Computed values

## K4BeAs2 (space group R-3m)
the study of doping limits (r2SCAN, against HSE06's band edges) results
n-type doping limit below the conduction-band bottom: -0.79 eV
p-type doping limit above the valence-band top: 0.62 eV

## PtSc6Ge2Se3 (space group C2/m)
r2SCAN results
volume: 21 Å³/atom

## Pd3Ca2Ge (space group R-3m)
r2SCAN results
rms displacement along one axis at 0 K (Ca): 0.054 Å
rms displacement along one axis at 0 K (Pd): 0.040 Å
rms displacement along one axis at 0 K (Ge): 0.043 Å

## RbHoTe2 (space group R-3m)
r2SCAN+rVV10 results
remark: 4f levels left out
energy above hull: 0.0 meV/atom
density: 5.78 g/cm³
formation energy with spin-orbit coupling: -1.627 eV/atom

## Ag6CuCo5 (space group Cmmm)
HISS results
calculated band gap: 0.0 eV

## Bi2K4O5 (space group P-1)
DD-r2SCANH with spin-orbit coupling results
excess of the least direct gap over the band gap by DD-r2SCANH: 0.03 eV

## CoMoVTi (space group F-43m)
MACE-MPA-0 (machine-learned potential) results
shear modulus (Hill average): 72.97 GPa
Young's modulus (Hill average): 194.5 GPa
elastic constant C11: 321.3 GPa
elastic constant C12: 130.3 GPa
elastic constant C44: 60.89 GPa
Poisson's ratio (Hill average): 0.333

## TiCr2Sr3O9 (space group C2)
r2SCAN+U results
elastic constant (C46): 5.1 GPa

## GaPSe2S2 (space group P222)
r2SCAN results
remark: signs depend on the cell's orientation
second-harmonic coefficient (d14): -6.92 pm/V

## YLa2Rb3O6 (space group C2/m)
r2SCAN results
volume: 19 Å³/atom

## Co3AlO6 (space group R-3)
r2SCAN results
volume: 8 Å³/atom

## AgCoZr4 (space group P4/mmm), (110) surface plane, 6.8 Å film
HSE06 results
remark: doubtful: the cells may be in different spin or electronic states, so their differences needn't come from the stated change
spin polarisation near the Fermi level: -5.54 %